Simulation summary

Crystal; Space group; Case; Theory; Surface electron affinity [eV]
(0001) MoW3Se4S4 surface; P-6m2, hexagonal; S termination above W, S, Se and Mo, from the bulk band edges; HSE06; 4.18
(100) cotunnite-type BaBrCl surface; -; Cl termination above Br, from the bulk band edges; HSE06; 2.53
Ga4SiO8; C2/m; (001) surface, 22.6 Å film; r2SCAN; 5.11
BiIn2GaS6; P21/m; (001) surface, ending in S over S and Bi, from the bulk band edges; r2SCAN+rVV10; 4.11